{"compound": "tetragonal VMg4O5", "space_group": "I4/m", "method": "r2SCAN+U", "vibrational entropy (50 K) [J/(mol K)]": 2, "vibrational entropy (100 K) [J/(mol K)]": 15, "vibrational entropy (200 K) [J/(mol K)]": 77, "vibrational entropy (298 K) [J/(mol K)]": 142, "vibrational entropy (600 K) [J/(mol K)]": 290, "vibrational entropy (1000 K) [J/(mol K)]": 412}
{"compound": "Rb2AgCdBr5", "space_group": "Cmc21", "method": "r2SCAN+rVV10", "vibrational entropy (50 K) [J/(mol K)]": 108.0, "vibrational entropy (100 K) [J/(mol K)]": 225.0, "vibrational entropy (200 K) [J/(mol K)]": 368.1, "vibrational entropy (298 K) [J/(mol K)]": 455.4, "vibrational entropy (600 K) [J/(mol K)]": 611.1, "vibrational entropy (1000 K) [J/(mol K)]": 725.4}
{"compound": "tetragonal neodymium hydride oxide (NdHO)", "space_group": "P4/nmm", "method": "DFT (r2SCAN)", "vibrational entropy (50 K) [J/(mol K)]": 4.5, "vibrational entropy (100 K) [J/(mol K)]": 15.3, "vibrational entropy (200 K) [J/(mol K)]": 36.6, "vibrational entropy (298 K) [J/(mol K)]": 54.3, "vibrational entropy (600 K) [J/(mol K)]": 94.5, "vibrational entropy (1000 K) [J/(mol K)]": 129.3}
{"compound": "orthorhombic GaY2SbO7", "space_group": "Imma", "method": "DFT (r2SCAN)", "vibrational entropy (50 K) [J/(mol K)]": 11, "vibrational entropy (100 K) [J/(mol K)]": 46, "vibrational entropy (200 K) [J/(mol K)]": 132, "vibrational entropy (298 K) [J/(mol K)]": 207, "vibrational entropy (600 K) [J/(mol K)]": 372, "vibrational entropy (1000 K) [J/(mol K)]": 505}
{"compound": "trigonal PtBiSbO6", "space_group": "P-31c", "method": "DFT (r2SCAN)", "vibrational entropy (50 K) [J/(mol K)]": 17.1, "vibrational entropy (100 K) [J/(mol K)]": 54.0, "vibrational entropy (200 K) [J/(mol K)]": 124.2, "vibrational entropy (298 K) [J/(mol K)]": 185.4, "vibrational entropy (600 K) [J/(mol K)]": 319.5, "vibrational entropy (1000 K) [J/(mol K)]": 428.4}
{"compound": "hexagonal lanthanum fluoroselenide (LaSeF)", "space_group": "P63/mmc", "method": "DFT (r2SCAN)", "vibrational entropy (50 K) [J/(mol K)]": 10.8, "vibrational entropy (100 K) [J/(mol K)]": 35.4, "vibrational entropy (200 K) [J/(mol K)]": 75.0, "vibrational entropy (298 K) [J/(mol K)]": 102.0, "vibrational entropy (600 K) [J/(mol K)]": 152.4, "vibrational entropy (1000 K) [J/(mol K)]": 190.2}
{"compound": "trigonal IrNiF6", "space_group": "P-31c", "method": "r2SCAN+U", "vibrational entropy (50 K) [J/(mol K)]": 12.8, "vibrational entropy (100 K) [J/(mol K)]": 47.2, "vibrational entropy (200 K) [J/(mol K)]": 120.0, "vibrational entropy (298 K) [J/(mol K)]": 180.0, "vibrational entropy (600 K) [J/(mol K)]": 304.8, "vibrational entropy (1000 K) [J/(mol K)]": 403.2}
{"compound": "orthorhombic Y2SeS2", "space_group": "Immm", "method": "r2SCAN+rVV10", "vibrational entropy (50 K) [J/(mol K)]": 18.0, "vibrational entropy (100 K) [J/(mol K)]": 55.0, "vibrational entropy (200 K) [J/(mol K)]": 119.0, "vibrational entropy (298 K) [J/(mol K)]": 163.5, "vibrational entropy (600 K) [J/(mol K)]": 247.5, "vibrational entropy (1000 K) [J/(mol K)]": 310.0}
{"compound": "CuNbTe2", "space_group": "P21/m", "method": "DFT (r2SCAN)", "vibrational entropy (50 K) [J/(mol K)]": 17.6, "vibrational entropy (100 K) [J/(mol K)]": 55.2, "vibrational entropy (200 K) [J/(mol K)]": 112.0, "vibrational entropy (298 K) [J/(mol K)]": 149.6, "vibrational entropy (600 K) [J/(mol K)]": 217.6, "vibrational entropy (1000 K) [J/(mol K)]": 268.4}
{"compound": "full-Heusler GaNbNi2", "method": "DFT (r2SCAN)", "vibrational entropy (50 K) [J/(mol K)]": 17.6, "vibrational entropy (100 K) [J/(mol K)]": 52.4, "vibrational entropy (200 K) [J/(mol K)]": 108.4, "vibrational entropy (298 K) [J/(mol K)]": 145.2, "vibrational entropy (600 K) [J/(mol K)]": 213.2, "vibrational entropy (1000 K) [J/(mol K)]": 263.6}
{"compound": "garnet-type calcium scandium germanate (Ca3Sc2Ge3O12)", "method": "DFT (r2SCAN)", "vibrational entropy (50 K) [J/(mol K)]": 12, "vibrational entropy (100 K) [J/(mol K)]": 68, "vibrational entropy (200 K) [J/(mol K)]": 216, "vibrational entropy (298 K) [J/(mol K)]": 350, "vibrational entropy (600 K) [J/(mol K)]": 646, "vibrational entropy (1000 K) [J/(mol K)]": 886}
{"compound": "Pr2Zn6Ge3", "space_group": "P-62m", "method": "DFT (r2SCAN)", "vibrational entropy (50 K) [J/(mol K)]": 51, "vibrational entropy (100 K) [J/(mol K)]": 156, "vibrational entropy (200 K) [J/(mol K)]": 315, "vibrational entropy (298 K) [J/(mol K)]": 417, "vibrational entropy (600 K) [J/(mol K)]": 605, "vibrational entropy (1000 K) [J/(mol K)]": 744}
{"compound": "triclinic C16H10CdN6S2", "space_group": "P-1", "method": "r2SCAN+rVV10", "vibrational entropy (50 K) [J/(mol K)]": 49, "vibrational entropy (100 K) [J/(mol K)]": 140, "vibrational entropy (200 K) [J/(mol K)]": 290, "vibrational entropy (298 K) [J/(mol K)]": 420, "vibrational entropy (600 K) [J/(mol K)]": 752, "vibrational entropy (1000 K) [J/(mol K)]": 1082}
{"compound": "rhombohedral Mn4ZnO8", "space_group": "R-3m", "method": "r2SCAN+U", "vibrational entropy (50 K) [J/(mol K)]": 13, "vibrational entropy (100 K) [J/(mol K)]": 46, "vibrational entropy (200 K) [J/(mol K)]": 133, "vibrational entropy (298 K) [J/(mol K)]": 217, "vibrational entropy (600 K) [J/(mol K)]": 408, "vibrational entropy (1000 K) [J/(mol K)]": 566}
{"compound": "tetragonal Zr5Ge4", "space_group": "P41212", "method": "DFT (r2SCAN)", "vibrational entropy (50 K) [J/(mol K)]": 19.8, "vibrational entropy (100 K) [J/(mol K)]": 85.5, "vibrational entropy (200 K) [J/(mol K)]": 204.3, "vibrational entropy (298 K) [J/(mol K)]": 285.3, "vibrational entropy (600 K) [J/(mol K)]": 437.4, "vibrational entropy (1000 K) [J/(mol K)]": 550.8}
{"compound": "SrGa2P2", "space_group": "R-3m", "method": "DFT (r2SCAN)", "vibrational entropy (50 K) [J/(mol K)]": 13.5, "vibrational entropy (100 K) [J/(mol K)]": 47.5, "vibrational entropy (200 K) [J/(mol K)]": 109.0, "vibrational entropy (298 K) [J/(mol K)]": 152.5, "vibrational entropy (600 K) [J/(mol K)]": 235.5, "vibrational entropy (1000 K) [J/(mol K)]": 298.5}
{"compound": "rhombohedral MoSc3O6", "space_group": "R-3", "method": "r2SCAN+U", "vibrational entropy (50 K) [J/(mol K)]": 5, "vibrational entropy (100 K) [J/(mol K)]": 28, "vibrational entropy (200 K) [J/(mol K)]": 98, "vibrational entropy (298 K) [J/(mol K)]": 166, "vibrational entropy (600 K) [J/(mol K)]": 315, "vibrational entropy (1000 K) [J/(mol K)]": 437}
{"compound": "WMoTe2Se2", "space_group": "P-6m2", "method": "r2SCAN+rVV10", "vibrational entropy (50 K) [J/(mol K)]": 19.8, "vibrational entropy (100 K) [J/(mol K)]": 64.8, "vibrational entropy (200 K) [J/(mol K)]": 142.8, "vibrational entropy (298 K) [J/(mol K)]": 197.4, "vibrational entropy (600 K) [J/(mol K)]": 298.2, "vibrational entropy (1000 K) [J/(mol K)]": 373.8}
{"compound": "monoclinic InMg2AgSe4", "space_group": "Cm", "method": "r2SCAN+rVV10", "vibrational entropy (50 K) [J/(mol K)]": 59.2, "vibrational entropy (100 K) [J/(mol K)]": 130.4, "vibrational entropy (200 K) [J/(mol K)]": 238.4, "vibrational entropy (298 K) [J/(mol K)]": 311.2, "vibrational entropy (600 K) [J/(mol K)]": 446.4, "vibrational entropy (1000 K) [J/(mol K)]": 547.2}
{"compound": "Hf6Al2N", "space_group": "Fm-3m", "method": "DFT (r2SCAN)", "vibrational entropy (50 K) [J/(mol K)]": 40.5, "vibrational entropy (100 K) [J/(mol K)]": 117.0, "vibrational entropy (200 K) [J/(mol K)]": 233.1, "vibrational entropy (298 K) [J/(mol K)]": 312.3, "vibrational entropy (600 K) [J/(mol K)]": 461.7, "vibrational entropy (1000 K) [J/(mol K)]": 575.1}
{"compound": "cubic CdTm2S4", "space_group": "Fd-3m", "method": "DFT (r2SCAN)", "vibrational entropy (50 K) [J/(mol K)]": 30.8, "vibrational entropy (100 K) [J/(mol K)]": 82.6, "vibrational entropy (200 K) [J/(mol K)]": 171.5, "vibrational entropy (298 K) [J/(mol K)]": 233.8, "vibrational entropy (600 K) [J/(mol K)]": 350.7, "vibrational entropy (1000 K) [J/(mol K)]": 438.9}
{"compound": "La3YO6", "space_group": "Ia-3", "method": "DFT (r2SCAN)", "vibrational entropy (50 K) [J/(mol K)]": 17, "vibrational entropy (100 K) [J/(mol K)]": 63, "vibrational entropy (200 K) [J/(mol K)]": 162, "vibrational entropy (298 K) [J/(mol K)]": 241, "vibrational entropy (600 K) [J/(mol K)]": 401, "vibrational entropy (1000 K) [J/(mol K)]": 525}
{"compound": "monoclinic SnHgAg2Te2S2", "space_group": "C2", "method": "r2SCAN+rVV10", "vibrational entropy (50 K) [J/(mol K)]": 92.0, "vibrational entropy (100 K) [J/(mol K)]": 176.8, "vibrational entropy (200 K) [J/(mol K)]": 292.8, "vibrational entropy (298 K) [J/(mol K)]": 367.2, "vibrational entropy (600 K) [J/(mol K)]": 503.2, "vibrational entropy (1000 K) [J/(mol K)]": 604.0}
{"compound": "tetragonal AlInZnSe4", "space_group": "I-4", "method": "r2SCAN+rVV10", "vibrational entropy (50 K) [J/(mol K)]": 35.7, "vibrational entropy (100 K) [J/(mol K)]": 94.5, "vibrational entropy (200 K) [J/(mol K)]": 186.2, "vibrational entropy (298 K) [J/(mol K)]": 249.2, "vibrational entropy (600 K) [J/(mol K)]": 366.8, "vibrational entropy (1000 K) [J/(mol K)]": 455.0}